DFT results

Compound; Space group; Functional; Volume of the unit cell (36 atoms) [Å³]
PdBa₂F₆; Cmce; r2SCAN+rVV10; 578.9